Computed values

r²SCAN run on ordered Zn2Ga0.5Al0.5 (space group Pmmm) finished: interband ε2 at 0.5 eV = 184, interband ε2 at 0.75 eV = 72, interband ε2 at 1 eV = 30, interband ε2 at 1.25 eV = 16, interband ε2 at 1.5 eV = 11, interband ε2 at 2 eV = 17
r²SCAN run on FeNiAl2 (space group P4/mmm) finished: interband ε2 at 3 eV = 8.4, interband ε2 at 5 eV = 11
r²SCAN run on Sc5MgRh6 (space group Immm) finished: interband ε2 at 3 eV = 7.2, interband ε2 at 5 eV = 14
r²SCAN run on LuNi2B2 (space group C2/c) finished: interband ε2 at 0.5 eV = 60, interband ε2 at 0.75 eV = 39, interband ε2 at 1 eV = 35, interband ε2 at 1.25 eV = 21, interband ε2 at 1.5 eV = 22, interband ε2 at 2 eV = 16
r²SCAN run on Ta5Mn4Pd (space group P4/mmm) finished: interband ε2 at 3 eV = 26, interband ε2 at 5 eV = 15
r²SCAN run on CaLa2Mg5 (space group I4/mmm) finished: interband ε2 at 3 eV = 9.2, interband ε2 at 5 eV = 2.5
r²SCAN run on HfPd2Al5 (space group I4/mmm) finished: interband ε2 at 3 eV = 16, interband ε2 at 5 eV = 9.3
r²SCAN run on MgRh2B (space group Pmma) finished: interband ε2 at 0.5 eV = 36, interband ε2 at 0.75 eV = 29, interband ε2 at 1 eV = 24, interband ε2 at 1.25 eV = 18, interband ε2 at 1.5 eV = 17, interband ε2 at 2 eV = 16
r²SCAN run on Sr2Pt3AuSb4 (space group P-4m2) finished: interband ε2 at 0.5 eV = 48, interband ε2 at 0.75 eV = 37, interband ε2 at 1 eV = 31, interband ε2 at 1.25 eV = 22, interband ε2 at 1.5 eV = 18, interband ε2 at 2 eV = 11
r²SCAN run on Fe3Ga (space group I4/mmm) finished: interband ε2 at 0.5 eV = 42, interband ε2 at 0.75 eV = 22, interband ε2 at 1 eV = 18, interband ε2 at 1.25 eV = 17, interband ε2 at 1.5 eV = 19, interband ε2 at 2 eV = 17
r²SCAN run on CaNi9Si2 (space group I4_1/amd) finished: interband ε2 at 3 eV = 10, interband ε2 at 5 eV = 5.8
r²SCAN run on Ti2AlC (space group R3m) finished: interband ε2 at 0.5 eV = 52, interband ε2 at 0.75 eV = 35, interband ε2 at 1 eV = 27, interband ε2 at 1.25 eV = 20, interband ε2 at 1.5 eV = 18, interband ε2 at 2 eV = 16